DFT results

Task: estimate the r2SCAN result for a (100)-oriented surface of NaLi₂CrO₄ in I4̄2m (10.0-Å-thick slab).
Answer: mean nearest-neighbor separation 1.841 Å, film thickness (nucleus to nucleus) 9.234 Å and minimum nearest-neighbour distance 1.656 Å

Task: estimate the PBEsol result for RbLiCoSe₂ in I4̄m2 (at the lattice parameters of RbLiCdSe₂).
Answer: mean nearest-neighbor separation 2.756 Å and average Co-site bond length (4 nearest neighbors) 2.497 Å

Task: estimate the r2SCAN result for the (110) surface of WCr4 in I4/m (13.7 Å film).
Answer: mean nearest-neighbor separation 2.407 Å and film thickness (nucleus to nucleus) 12.59 Å

Q: What does r2SCAN give for the (11-20) surface of CuAl4 in R-3m (11.2 Å film)?
A: The mean nearest-neighbor separation is 2.626 Å, the film thickness (nucleus to nucleus) is 9.834 Å and the minimum nearest-neighbour distance is 2.439 Å.

Q: What does r2SCAN give for vacancy-ordered double perovskite Cs2ZrBr6 in Fm-3m (on the lattice of Rb2ZrBr6)?
A: The mean nearest-neighbor separation is 2.892 Å and the average Cs-site bond length (12 nearest neighbors) is 3.808 Å.

Q: What does r2SCAN give for a (010)-oriented surface of Ag₂MnCr₂S₆ in C2/m (15.4-Å-thick slab)?
A: The mean nearest-neighbor separation is 2.345 Å, the film thickness (nucleus to nucleus) is 13.93 Å and the minimum nearest-neighbour distance is 2.258 Å.

Q: What does r2SCAN give for VRu3 in P63/mmc (+3.6% shear strain between [0001] and [11-20])?
A: The mean nearest-neighbor separation is 2.569 Å, the shortest bond length from Ru to its first coordination sphere is 2.558 Å and the longest Ru bond length in the first coordination shell is 2.757 Å.

Q: What does r2SCAN give for Mo₂Cu₃Ni₃ in P6̄m2 (+2.4% [0001]/[112̄0] shear strain)?
A: The mean nearest-neighbor separation is 2.534 Å, the shortest bond length from Cu to its first coordination sphere is 2.514 Å and the longest Cu bond length in the first coordination shell is 2.663 Å.

Task: estimate the HSE06 result for a (010)-oriented surface of Cd₂Zn₃Se₂Te₃ in Cm (4.3-Å-thick slab).
Answer: mean nearest-neighbor separation 2.511 Å, film thickness (nucleus to nucleus) 3.198 Å and minimum nearest-neighbour distance 2.410 Å

Q: What does r2SCAN give for a (101̄0)-oriented surface of Zr₃IrGa₅ in P6̄2m (5.7-Å-thick slab)?
A: The mean nearest-neighbor separation is 2.618 Å, the film thickness (nucleus to nucleus) is 4.453 Å and the minimum nearest-neighbour distance is 2.587 Å.

Task: estimate the r2SCAN result for Ni₃AgSn₂Sb in Cm (+3% (100) biaxial strain, out-of-plane dimension fixed).
Answer: mean nearest-neighbor separation 2.575 Å, shortest bond length from Ni to its first coordination sphere 2.540 Å and longest Ni bond length in the first coordination shell 2.864 Å

Q: What does r2SCAN give for the (101) surface of Mg4In5Ga in P4/mmm (12.8 Å film)?
A: The mean nearest-neighbor separation is 3.000 Å, the film thickness (nucleus to nucleus) is 12.39 Å and the minimum nearest-neighbour distance is 2.591 Å.